With r2SCAN meta-GGA, we obtain for MgZnS2 in I-42d an elastic stiffness constant C11 of 89.9 GPa, an elastic stiffness constant C12 of 57.3 GPa, an elastic stiffness constant C13 of 58.3 GPa, an elastic stiffness constant C33 of 87.1 GPa, an elastic stiffness constant C44 of 39.2 GPa and an elastic stiffness constant C66 of 36.7 GPa. With r2SCAN+U, we obtain for triclinic MgV4O20P4 in P-1, #2 an elastic stiffness constant C44 of 86.7 GPa, an elastic stiffness constant C55 of 61.5 GPa, an elastic stiffness constant C66 of 77.9 GPa, an elastic stiffness constant C14 of -12.6 GPa, an elastic stiffness constant C15 of 20.0 GPa and an elastic stiffness constant C16 of -3.8 GPa. With DFT-LDA, we obtain for the (11-20) surface of La2CoSi in R3m (10.1 Å film) a calculated band gap of 0.00 eV. With DFT-LDA, we obtain for monoclinic Sn3Cd2O8 in C2/m, #12 a formation energy of -1.82 eV per atom. With r2SCAN meta-GGA, we obtain for cubic Ru7Lu4Ge6 in Im-3m, #229 a Lu-5d N(EF) per eV per Lu atom of 0.21, a Lu-4f N(EF) per eV per Lu atom of 0.016, a Ru-4d N(EF) per eV per Ru atom of 1.18, a Ge-4s N(EF) per eV per Ge atom of 0.019 and a Ge-4p N(EF) per eV per Ge atom of 0.25. Calculations on NiPd3As8 in R-3 with r2SCAN meta-GGA yield a number of 4p electrons per arsenic atom in filled states of 3.4 and a barycentre of the filled part of the As 4p band referenced to the Fermi energy of -3.42 eV. Calculations on BaMg(CO3)2 in R-3 with r2SCAN meta-GGA yield an in-plane (ab) electron effective mass of 1.1 m0 and an electron mass parallel to the c-axis of 0.77 m0. Calculations on the (111) facet of cubic Pd2P in Fm-3m, #225 (19.6 Å thick layer) with rVV10 yield an E_vac − EF of 4.61 eV. With r2SCAN meta-GGA, we obtain for hexagonal Al3MnTi2 in P6_3/mmc, #194 a Ti-site Vzz of 0.58 ×10²¹ V/m², a titanium electric field gradient (EFG) asymmetry parameter of 0.92, an unsigned quadrupole coupling constant (QCC) of Ti of 3.44 MHz, a highest nuclear quadrupole resonance frequency of titanium of 0.670 MHz, a Mn-site Vzz of 1.01 ×10²¹ V/m² and a manganese electric field gradient (EFG) asymmetry parameter of 0.62. With r2SCAN meta-GGA, we obtain for monoclinic OsK5O6 in C2/m, #12 an average spin moment ms per Os site including the moments it induces of 1 Bohr magnetons. With r2SCAN+rVV10, we obtain for CuAl(001) grown on Cr5B3(112) a work of separation W_sep of 4.17 J m⁻², a shortest nearest-neighbor distance across the interface of 2.00 Å and a contact potential difference of 0.463 eV. Calculations on tetragonal Zn2Mg9Ba in I4_1/amd, #141 with r2SCAN meta-GGA yield a formation energy of -0.11 eV per atom. With HSE06 hybrid DFT, we obtain for C8H18Cl4N2O4Pt in P21/c a calculated band gap of 3.73 eV. Calculations on tetragonal CS2 in P4_2/mnm, #136 (1.5 GPa) with r2SCAN+D3(BJ) yield a lowest ω_opt(Γ) (< 0 if imaginary) of 76.11 cm-1. Calculations on PbMgCd4O2(OH)6F4 in Pm with r2SCAN+rVV10 yield a formation energy of -1.68 eV per atom. Calculations on monoclinic ZnRb2O2 in P2_1/c, #14 with r2SCAN meta-GGA yield a shear modulus of 12.0 GPa, a tensile modulus of 32.0 GPa, a transverse contraction ratio of 0.33, a ρ of 4.24 g/cc, a K of 30.9 GPa and a universal anisotropy index (5G_V/GR + KV/KR − 6) of 0.33. With r2SCAN+rVV10, we obtain for GdYbSe3 in Cmcm a magnitude of the spin contribution to the gadolinium magnetic moment in the presence of SOC of 6.97 Bohr magnetons and a magnitude of the spin contribution to the ytterbium magnetic moment in the presence of SOC of 0.54 Bohr magnetons. With SevenNet-0 (machine-learned potential), we obtain for Ta6CN2 in P-31m a Hill shear modulus of 79.57 GPa, a Hill-averaged Young's modulus of 217.7 GPa, an elastic modulus C11 of 380.1 GPa, an elastic modulus C12 of 225.9 GPa, an elastic modulus C13 of 220.7 GPa and an elastic modulus C33 of 374.1 GPa. Calculations on tetragonal Sr4SiP4 in P4_2/nmc, #137 with r2SCAN meta-GGA yield a bandgap (r2SCAN, SOC not included) of 0.84 eV. Calculations on orthorhombic RbSb3Se5 in Pnma, #62 with HSE06 hybrid DFT yield a calculated band gap of 1.18 eV. Calculations on Pt_Ni at the NiSi(212)/Si(001) interface (1.69·10¹⁴ at./cm²) with HSE06 hybrid DFT (remark: an idealized interface; the same calculation in r2SCAN failed its lab check) yield a ΦBn of 0.76 eV and a valence-band Schottky barrier of 0.39 eV. Calculations on a substitutional phosphorus impurity at the carbon site in tetragonal CaB2C2 in I4/mcm, #140 with HSE06 hybrid DFT yield a (+1/0) thermodynamic transition level above the valence band edge of 0.97 eV and a donor ionization energy (+1/0) of 0.03 eV. With r2SCAN with HSE06 band edges, we obtain for a substitutional antimony impurity at the tin site in cubic SnBaO3 in Pm-3m, #221 (remark: further charges may be stable; Its formation energy is below zero at every Fermi level, so either the crystal takes up this defect in bulk, or a competing phase that would limit it isn't listed) a (+1/0) thermodynamic transition level above the valence band edge of 2.50 eV and a donor ionization energy (+1/0) of 0.01 eV. Calculations on LaAu6Ga4 in P-6m2 with r2SCAN meta-GGA yield a mean net atomic charge of La from Bader analysis of 1.67 e, a mean net atomic charge of Au from Bader analysis of -0.64 e and a mean net atomic charge of Ga from Bader analysis of 0.54 e.